ScLiCs2Cl6 in R-3m, no. 166, conduction electrons by HSE06+SOC (remark: The electrons are so heavy that they may hop rather than move in bands, which the calculation assumes) -> Seebeck coefficient S at room temperature and doping concentration 1e+18 cm⁻³ -736 uV/K, Seebeck coefficient S at room temperature and doping concentration 1e+19 cm⁻³ -538 uV/K, Seebeck coefficient S at room temperature and doping concentration 1e+20 cm⁻³ -342 uV/K, Seebeck coefficient S at room temperature and doping concentration 1e+21 cm⁻³ -157 uV/K
GaPt2Zr2Sb in I-42d, no. 122, Ga monovacancy by HSE06 -> (0/1+) donor level above the valence band 0.44 eV, donor ionization energy (0/1+) 0.96 eV, acceptor ionization energy (1−/0) 0.85 eV, (1−/0) acceptor level below the conduction band 0.55 eV, (2−/1−) double acceptor level above the valence band 0.90 eV, (2−/1−) double acceptor level below the conduction band 0.50 eV
La3SbN in P4/mbm, no. 127 by r²SCAN+rVV10 -> absolute value of eQV_zz/h at the nitrogen nucleus 0.045 MHz, max. NQR freq. (N) 0.034 MHz
Pb2AlDyMg in P3m1, no. 156 by HSE06 -> density of states within about 0.2 eV of the Fermi energy 0.799 states/eV per atom, degree of spin polarisation around EF -69.83 %, highest spin moment of any atom 4.401 Bohr magnetons
Sn2Tl2S3 in C2/c, no. 15 by r²SCAN+rVV10 -> maximum phonon frequency 300 cm^-1, highest zone-centre LO frequency 300 cm^-1, mean phonon frequency 124 cm^-1, Debye temperature from the first moment of the phonon density of states 238 K, largest frequency gap in the phonon band structure 15 cm^-1, ZPE 23.1 meV atom⁻¹
RhRuCoTa in Pmmm, no. 47 by r2SCAN (remark: metallic, and in good metals electrons carry most of the heat) -> B/G 2.10, longitudinal sound velocity 5.56 km/s, transverse sound velocity 3.00 km/s, Debye velocity 3.34 km/s, ΘD 415 K, lower limit of lattice thermal conductivity 1.1 W m⁻¹ K⁻¹
CoNi6Cu in P4/mmm, Pd substituting for Ni (next to 4 Co and 8 Ni), 1 in 24 by N12 -> density of states within about 0.4 eV of the Fermi energy 1.330 states/eV per atom, degree of spin polarisation around EF -59.31 %, total spin magnetic moment of the cell 18.53 Bohr magnetons, highest spin moment of any atom 1.655 Bohr magnetons
ordered Mg0.5Zn0.5S in I-42d, no. 122 by r2SCAN -> maximum phonon frequency 408 cm^-1, highest zone-centre LO frequency 408 cm^-1, mean phonon frequency 231 cm^-1, Debye temperature from the first moment of the phonon density of states 443 K, largest frequency gap in the phonon band structure 12 cm^-1, ZPE 42.9 meV atom⁻¹
Cu4Pt5 in P-3m1, no. 164 by r2SCAN -> shear modulus 79 GPa, Young's modulus (Y) 212 GPa
BaHo2Te4 in Pnma by r²SCAN+rVV10 shifted to the HSE06 gap -> n∞ 2.76, optical permittivity ε_opt 7.60, n at 589 nm 3.18, birefringence Δn at long wavelengths 0.064, birefringence value (Δn) at λ = 589 nm 0.165, absorption threshold for vertical transitions at α = 1 μm⁻¹ 2.12 eV
Pt2Ni2Fe3 in C2/m, no. 12 by r2SCAN -> calculated band-gap energy 0.00 eV
nickel arsenate in P-1, no. 2, at T = 300 K by r²SCAN+U -> κL ∥ a (within one 100 nm grain) 4.3 W m⁻¹ K⁻¹, lattice contribution to the thermal conductivity along b within one grain of size 100 nm 3.8 W m⁻¹ K⁻¹, lattice thermal conductivity along the c axis within a single 100 nm grain 3.6 W m⁻¹ K⁻¹